Calculated properties

Crystal  Space group  Theory  Spin-only magnetisation [T]
Pt5Pd5Co2  C2/m, #12  r2SCAN with spin–orbit coupling  0.51
VCaNaF6  P42nm, #102  r2SCAN with spin–orbit coupling  0.19
ordered MnAs0.75P0.25  Pmm2, #25  r2SCAN with spin–orbit coupling  1.25
AlCo8Nb3  R3m, #160  r2SCAN with spin–orbit coupling  0.98
C14H28MnN2O12S2  P-1, #2  r2SCAN with spin–orbit coupling  0.11
FeSc2La  P4/mmm, #123  r2SCAN with spin–orbit coupling  0.06
Co2Ni8Pd  C2/m  r2SCAN with spin–orbit coupling  0.95
Li4TiF7  Imm2  r2SCAN with spin–orbit coupling  0.08
Rh5NiMg2B2  P4/mbm, #127  r2SCAN with spin–orbit coupling  0.15
InGaCr2O6  R3  r2SCAN with spin–orbit coupling  0.67
Co2VNb  P4/mmm, #123  r2SCAN with spin–orbit coupling  0.84
CrCaKBr6  P-31c, #163  r2SCAN with spin–orbit coupling  0.12
Hf4Fe7Si6  Im-3m  r2SCAN with spin–orbit coupling  0.28
Cr2TlSe4  P2/m, #10  r2SCAN with spin–orbit coupling  0.35
PtFe4Nb  F-43m, #216  r2SCAN with spin–orbit coupling  1.36
Co5Mn  P-62m, #189  r2SCAN with spin–orbit coupling  2.17